{"compound": "tetragonal lithium gadolinium fluoride", "space_group": "No. 88", "method": "rVV10", "cell volume V (24 atoms) [Å³]": 303.6}
{"compound": "triclinic Nb3Sn7", "space_group": "No. 2", "method": "r²SCAN+rVV10", "cell volume V (Z = 2) [Å³]": 465.4}
{"compound": "tetragonal CoLaSb2", "space_group": "No. 129", "method": "r²SCAN", "cell volume V (Z = 2) [Å³]": 197.8}
{"compound": "rhombohedral Ca3InNi8", "space_group": "No. 160", "method": "r²SCAN", "cell volume V (hexagonal axes) [Å³]": 525.2, "number of atoms in the cell": 36}
{"compound": "monoclinic CdTe4Zn3", "space_group": "No. 6", "method": "Stillinger-Weber (force field)", "cell volume V [Å³]": 237.5, "number of formula units Z": 1}
{"compound": "MoFeGa", "space_group": "I4mm", "method": "PET-OMat-S (machine-learned potential)", "cell volume V (Z = 2) [Å³]": 80.46}
{"compound": "rhombohedral Mn4Ni4O24TaTi7", "space_group": "No. 146", "method": "r²SCAN", "cell volume V (hexagonal axes, Z = 3) [Å³]": 1261}
{"compound": "BaAuP", "space_group": "P63/mmc", "method": "r²SCAN+rVV10", "cell volume V [Å³]": 152.1, "number of formula units Z": 2, "volume per atom [Å³]": 25.35}